When orthorhombic Ti₃MoAl₂ (Cmmm) is calculated with DFT-r2SCAN, the cell volume (Z = 2) is 191.5 Å³.
We ran r2SCAN+rVV10 on defect chalcopyrite ZnAl₂Te₄ and found that its cell volume (14 atoms) is 425.7 Å³.
We ran WC on half-Heusler LuNiBi and found that its cell volume is 251.4 Å³, its number of atoms in the cell is 12 and its volume per atom is 20.95 Å³.
We ran DFT-PBEsol on calcite-type MnCO₃ and found that its cell volume (hexagonal axes, 30 atoms) is 300.1 Å³.
We ran MACE-MPA-0 (machine-learned potential) on monoclinic Al₄N₂SbP (Pm) and found that its cell volume (8 atoms) is 130.8 Å³.
We ran DFT-PBEsol on orthorhombic Cd₆Sn₂S₄TeSe₃ (Fmm2) and found that its cell volume is 1439 Å³ and its number of formula units Z is 4.
When orthorhombic Sn₃S (Pmm2) is calculated with DFT (LDA), the cell volume is 102.9 Å³ and the number of formula units Z is 1.
When tetragonal LaNi₂Sn₂ (P4/nmm) is calculated with DFT-r2SCAN, the cell volume (10 atoms) is 203.1 Å³ and the volume per atom is 20.31 Å³.
When monoclinic Sc₈Se₃S₄ (C2/m) is calculated with DFT-r2SCAN, the cell volume (Z = 2) is 591.0 Å³.
We ran DFT-HSE06 on monoclinic Au₂SiSe₃ (Cc) and found that its cell volume is 621.4 Å³ and its number of formula units Z is 4.
We ran revPBE on rhombohedral Li₂VBiO₆ (R3) and found that its cell volume (hexagonal axes) is 363.3 Å³, its number of atoms in the cell is 30 and its volume per atom is 12.11 Å³.
We ran DFT-PBEsol on Heusler MnCu₂In and found that its cell volume (16 atoms) is 225.7 Å³.
When monoclinic Sc₃In₂AlN₆ (P2/m) is calculated with DFT (LDA), the cell volume is 130.2 Å³, the number of formula units Z is 1 and the volume per atom is 10.85 Å³.
We ran GFN1-xTB (tight binding) on hexagonal SiGe (P6₃/mmc) and found that its cell volume is 74.32 Å³ and its number of formula units Z is 2.
When monoclinic Ir₂O₂F₃ (C2/c) is calculated with DFT-PBEsol, the cell volume is 314.4 Å³, the number of formula units Z is 4 and the volume per atom is 11.23 Å³.
When orthorhombic TiRhGa₂ (Cmcm) is calculated with DFT-r2SCAN, the cell volume (Z = 4) is 245.0 Å³.
We ran DFT (LDA) on C40 TaSi₂ (P6₂22) and found that its cell volume is 126.7 Å³ and its number of formula units Z is 3.
When hexagonal Sc₃PtGa₅ (P-62m) is calculated with DFT-r2SCAN, the cell volume (Z = 1) is 156.6 Å³.
When orthorhombic Y₄BiAsO₄ (Cmmm) is calculated with MACE-MPA-0 (machine-learned potential), the cell volume (Z = 2) is 391.1 Å³ and the volume per atom is 19.56 Å³.
We ran TM on rhombohedral Ba₃SeO₆ (R-3) and found that its cell volume (hexagonal axes, 30 atoms) is 473.2 Å³.
We ran MACE-MPA-0+D3(BJ) (machine-learned potential) on GaAlB2N4 (Amm2) and found that its cell volume (16 atoms) is 130.5 Å³.
We ran optB88-vdW on cubic Sr₂RuH₆ (Fm-3m) and found that its cell volume (36 atoms) is 437.1 Å³.
We ran BEEF-vdW on tetragonal YFeSi (P4/nmm) and found that its cell volume (Z = 2) is 105.8 Å³.
When rhombohedral Ga₆O (R-3m) is calculated with MACE-MPA-0 (machine-learned potential), the cell volume (hexagonal axes) is 891.8 Å³, the number of atoms in the cell is 42 and the volume per atom is 21.23 Å³.
We ran DFT-r2SCAN on cubic CuMn₄GaS₈ (F-43m) and found that its cell volume (Z = 4) is 1019 Å³ and its volume per atom is 18.19 Å³.
We ran DFT-r2SCAN on rhombohedral Ti₂Fe₄SnSb (R-3m) and found that its cell volume (hexagonal axes) is 339.4 Å³ and its number of atoms in the cell is 24.
When MnSe (P63/mmc) is calculated with PET-OMat-S (machine-learned potential), the cell volume is 76.49 Å³ and the number of formula units Z is 2.
When orthorhombic CuSn₂Te₃ (Immm) is calculated with DFT-PBEsol, the cell volume is 319.3 Å³ and the number of formula units Z is 2.
When InNiCu2Sn8 (I4/mmm) is calculated with DFT-r2SCAN, the cell volume is 568.3 Å³, the number of formula units Z is 2 and the volume per atom is 23.68 Å³.
When orthorhombic Cd₂BeSeTe₂ (Imm2) is calculated with optB88-vdW, the cell volume (Z = 2) is 347.7 Å³.
We ran r2SCAN+rVV10 on tetragonal Ba₂Sr₄Bi₃O₂ (I4/mmm) and found that its cell volume is 712.1 Å³ and its number of atoms in the cell is 22.
When AsAlN2 (P3m1) is calculated with AM05, the cell volume is 110.4 Å³ and the number of atoms in the cell is 8.